DFT results

We ran r2SCAN meta-GGA on TaFePt2 (space group P4/mmm) and found that its mean imaginary part of the interband dielectric function from 800 to 2500 nm is 41.
When InPt₉Hf₂ (space group #123) is calculated with r2SCAN meta-GGA, the mean imaginary part of the interband dielectric function from 800 to 2500 nm is 23.
When Sn₂Rh₇Sr₃ (space group #166) is calculated with r2SCAN meta-GGA, the mean imaginary part of the interband dielectric function from 800 to 2500 nm is 51.
When ZrPdAuAl (space group P63mc) is calculated with r2SCAN meta-GGA, the mean imaginary part of the interband dielectric function from 800 to 2500 nm is 23.
We ran r2SCAN meta-GGA on Ni₃La₂P₄ (space group #115) and found that its mean imaginary part of the interband dielectric function from 800 to 2500 nm is 20.
When Sn₂Au₆Sr (space group #123) is calculated with r2SCAN meta-GGA, the mean imaginary part of the interband dielectric function from 800 to 2500 nm is 36.
We ran r2SCAN+rVV10 on Ta2Te2Se (space group C2/m) and found that its mean imaginary part of the interband dielectric function from 800 to 2500 nm is 11.
We ran r2SCAN meta-GGA on Ho3Pd4Ge4 (space group Immm) and found that its mean imaginary part of the interband dielectric function from 800 to 2500 nm is 22.
When Pd₈Ti₂Mg (space group #12) is calculated with r2SCAN meta-GGA, the mean imaginary part of the interband dielectric function from 800 to 2500 nm is 44.
When AlTa₃ (space group #63) is calculated with r2SCAN meta-GGA, the mean imaginary part of the interband dielectric function from 800 to 2500 nm is 47.
We ran r2SCAN meta-GGA on Mn₂La₃N₆ (space group #139) and found that its mean imaginary part of the interband dielectric function from 800 to 2500 nm is 7.4.